{"formula": "Ir5 Mg3 Si2", "sg": "P4/mbm", "xc": "r2SCAN", "energy above the hull (EAH) [meV per atom]": 75, "cohesion energy [eV per atom]": 5.56, "N(EF) [per eV per atom]": 0.29, "unenhanced Sommerfeld coefficient γ [mJ/(mol K²)]": 6.9, "volumetric mass density [g cm⁻³]": 12.09, "DFT+SOC formation energy [eV per atom]": -0.526}
{"formula": "HfIrGa", "sg": "P-62m", "xc": "r2SCAN", "energy above the hull (EAH) [meV per atom]": 0.0, "cohesion energy [eV per atom]": 6.37, "N(EF) [per eV per atom]": 0.31, "unenhanced Sommerfeld coefficient γ [mJ/(mol K²)]": 2.19, "volumetric mass density [g cm⁻³]": 14.64, "DFT+SOC formation energy [eV per atom]": -0.927}
{"formula": "Bi2 Ga2 In5", "sg": "Cmce", "xc": "r2SCAN+rVV10", "energy above the hull (EAH) [meV per atom]": 70, "cohesion energy [eV per atom]": 2.66, "N(EF) [per eV per atom]": 0.46, "unenhanced Sommerfeld coefficient γ [mJ/(mol K²)]": 9.90, "volumetric mass density [g cm⁻³]": 8.03, "DFT+SOC formation energy [eV per atom]": 0.046}
{"formula": "Cl12 K5 U2", "sg": "C2/m", "xc": "r2SCAN+U", "energy above the hull (EAH) [meV per atom]": 45, "N(EF) [per eV per atom]": 0.58, "unenhanced Sommerfeld coefficient γ [mJ/(mol K²)]": 26.2, "volumetric mass density [g cm⁻³]": 3.34, "N(EF) with SOC [per eV per atom]": 0.58}